Calculated properties

Compound  Space group  Theory  Result
Zn3GeN  Pm-3m  HSE06 hybrid DFT  unit cell volume 71.95 Å³; number of formula units Z 1; volume per atom 14.39 Å³
hcp Hf  -  RPBE  unit cell volume (2 atoms) 46.36 Å³
AlSc3N4  Pmmm  GGA-PBE  unit cell volume (8 atoms) 86.80 Å³; volume per atom 10.85 Å³
PtSrSbAs  Pm  GGA-PBEsol  unit cell volume 192.1 Å³; number of formula units Z 2
Ti4BaN6  Cmcm  r2SCAN meta-GGA  unit cell volume 505.1 Å³; number of atoms in the cell 44
CaSnO3  Pnma  SCAN  unit cell volume (20 atoms) 246.2 Å³
C2H4S2  Pna21  HSE06+D3  unit cell volume 465.5 Å³; number of atoms in the cell 32; volume per atom 14.55 Å³
rutile HfO2  -  PBEsol0  unit cell volume (Z = 2) 73.98 Å³
InCaN  P4/nmm  optB86b-vdW  unit cell volume 108.9 Å³; number of atoms in the cell 6
MgS  Cm  MS1  unit cell volume 273.6 Å³; number of atoms in the cell 12
Hf6P2As  P-62m  r2SCAN+SOC  unit cell volume (9 atoms) 163.9 Å³
AlB12C2  R-3m  PET-OMAD-S (machine-learned potential)  unit cell volume (hexagonal axes) 345.2 Å³; number of formula units Z 3
SnHfO4  Cm  MACE-MPA-0 (machine-learned potential)  unit cell volume (Z = 4) 351.6 Å³
Zn7Hg7CuGdSe8S8  Cm  r2SCAN+rVV10  unit cell volume (64 atoms) 1539 Å³
ScB4N5  I-4m2  r2SCAN meta-GGA  unit cell volume 144.0 Å³; number of atoms in the cell 20; volume per atom 7.201 Å³
ZrSe  Cmcm  r2SCAN+D3(BJ)-ATM+SOC  unit cell volume 158.0 Å³; number of atoms in the cell 8; volume per atom 19.74 Å³